DFT-r2SCAN run on intermetallic Pt9AuSn2 (P4/mmm) finished: unit cell volume = 193.6 Å³, number of atoms in the cell = 12
r2SCAN+rVV10 run on rubidium antimonide (RbSb) (Cmmm) finished: volume of the conventional unit cell (Z = 4) = 321.8 Å³
MACE-MPA-0 (machine-learned potential) run on MgPb4S5 (R-3m) finished: unit cell volume (hexagonal axes, 30 atoms) = 758.4 Å³
r2SCAN+rVV10 run on CrNbSe5 (P21/m) finished: unit cell volume (14 atoms) = 302.7 Å³
EAM (force field) run on Au (I4/mmm) (remark: doubtful) finished: volume of the conventional unit cell (2 atoms) = 33.96 Å³
DFT-r2SCAN run on PdInGa (F-43m) finished: volume of the unit cell = 235.8 Å³, number of atoms in the cell = 12
PET-OMATPES (a learned potential that was trained on r2SCAN), at its own relaxed structure and not DFT's run on intermetallic Hf5Sn3 (P63/mcm) finished: unit cell volume (16 atoms) = 348.2 Å³
DFT-r2SCAN run on Ce2CuGe6 (Amm2) finished: unit cell volume (Z = 2) = 373.0 Å³
DFT-r2SCAN run on hexagonal WSi2 (P6222) finished: unit-cell volume (Z = 3) = 120.2 Å³
MS2 run on HfTiN (P3m1) finished: cell volume = 41.59 Å³, number of atoms in the cell = 3
DFT-r2SCAN run on magnesium zinc oxide (Mg3ZnO4) (I4/mmm) finished: unit cell volume = 150.5 Å³, number of atoms in the cell = 16
DFT-PBEsol run on strontium tin antimonide (Sr2SnSb2) (P4/mbm) finished: volume of the conventional unit cell = 314.4 Å³, number of atoms in the cell = 10, volume per atom = 31.44 Å³
DFT-r2SCAN run on alpha-CuInSe2 finished: volume of the conventional unit cell (16 atoms) = 393.0 Å³
DFT-HSE06 run on TaO2I (Cmcm) finished: cell volume V = 327.7 Å³, number of formula units Z = 4, volume per atom = 20.48 Å³
DFT-r2SCAN run on terbium iron selenide (Tb2FeSe4) (Pnma) finished: volume of the unit cell = 769.2 Å³, number of formula units Z = 4
DFT-PBE run on La2O2(CO3) (Ama2) finished: conventional cell volume = 468.2 Å³, number of atoms in the cell = 32
HSE03 run on intermetallic CeSn (I41/amd) (remark: doubtful: the run may have ended in a false, metastable or unconverged electronic or spin state) finished: cell volume (8 atoms) = 231.1 Å³
r2SCAN+D3(BJ)-ATM run on strontium lutetium tungsten oxide (Sr2LuWO6) (C2/m) finished: unit cell volume (Z = 2) = 270.0 Å³
DFT-PBEsol run on lithium strontium nitride (Li4SrN2) (I41/amd) finished: unit cell volume (Z = 4) = 382.9 Å³
HSEsol run on Rb2HfCl2I4 (C2/m) finished: conventional cell volume = 667.7 Å³, number of atoms in the cell = 18, volume per atom = 37.10 Å³
DFT-r2SCAN run on titanium germanide (TiGe) (Pnma) finished: unit cell volume (Z = 4) = 127.5 Å³
DFT-r2SCAN run on zirconium tin hydride (Zr5Sn3H) (P63/mcm) finished: cell volume V (18 atoms) = 362.0 Å³
DFT-r2SCAN run on Li2Hf2CN2 (R-3m) finished: cell volume (hexagonal axes, 21 atoms) = 224.1 Å³, volume per atom = 10.67 Å³
DFT-r2SCAN run on magnesium oxide (Mg5O3) (P-3m1) finished: cell volume V = 986.4 Å³, number of atoms in the cell = 80, volume per atom = 12.33 Å³
DFT-r2SCAN run on Ba2OTe (R-3m) finished: unit-cell volume (hexagonal axes) = 370.8 Å³, number of atoms in the cell = 12, volume per atom = 30.90 Å³
DFT-r2SCAN run on Zn8S6TeSe (Pm) finished: cell volume V = 335.4 Å³, number of formula units Z = 1
DFT-HSE06 run on lanthanum copper oxide (La4CuO7) (C2/m) finished: unit cell volume = 362.9 Å³, number of atoms in the cell = 24, volume per atom = 15.12 Å³
r2SCAN+rVV10 run on Ag2CdSiO4 (I-4) finished: volume of the conventional unit cell = 209.3 Å³, number of atoms in the cell = 16, volume per atom = 13.08 Å³
LAK run on potassium blue bronze (K3Mo10O30) finished: unit cell volume = 1222 Å³, number of atoms in the cell = 86
DFT-PBEsol run on intermetallic Be4IrAl (F-43m) finished: cell volume V = 225.0 Å³, number of atoms in the cell = 24, volume per atom = 9.373 Å³
DFT-r2SCAN run on BeHgSiSe4 (I-4) finished: cell volume V (14 atoms) = 331.2 Å³
PET-OMat-S (machine-learned potential) run on intermetallic NiCu3In2 (P-3m1) finished: conventional cell volume (6 atoms) = 88.60 Å³, volume per atom = 14.77 Å³